DFT results

According to DFT-r2SCAN, orthorhombic SnIn2Pt2RhY3 in Amm2 has a conventional cell volume (18 atoms) of 385.4 Å³.
According to r2SCAN+rVV10, NaLuTe2 in I41/amd has a conventional cell volume of 470.9 Å³ and a number of formula units Z of 4.
According to DFT-HSE06, orthorhombic NiAg4 in Fmmm has a conventional cell volume of 323.6 Å³, a number of atoms in the cell of 20 and a volume per atom of 16.18 Å³.
At the DFT-r2SCAN level, tetragonal BiGa2La5 in I4/mcm shows a conventional cell volume (32 atoms) of 1019 Å³.
At the PBEsol+U level, BaSrUNiO6 in F-43m shows a conventional cell volume (40 atoms) of 549.1 Å³.
At the r2SCAN+rVV10 level, CrHfTiO7 in R-3 shows a conventional cell volume (hexagonal axes) of 772.2 Å³ and a number of formula units Z of 6.
According to PET-OMAD-S (machine-learned potential), orthorhombic Ni4PdCoPt2Si4 in Amm2 has a conventional cell volume (Z = 2) of 289.7 Å³ and a volume per atom of 12.07 Å³.
At the DFT-PBE level, trigonal Hg3SSeTe in P3m1 shows a conventional cell volume of 189.0 Å³ and a number of atoms in the cell of 6.
At the HSE06+D3 level, orthorhombic UPb2O5 in Immm shows a conventional cell volume (Z = 2) of 256.5 Å³.
According to DFT-r2SCAN, orthorhombic IrThLu in Pnma has a conventional cell volume of 301.9 Å³, a number of atoms in the cell of 12 and a volume per atom of 25.16 Å³.
According to WC, orthorhombic Na2KCl3 in Immm has a conventional cell volume of 303.7 Å³ and a number of atoms in the cell of 12.
According to DFT-HSE06, hexagonal CdNaP in P63/mmc has a conventional cell volume (Z = 2) of 137.2 Å³ and a volume per atom of 22.86 Å³.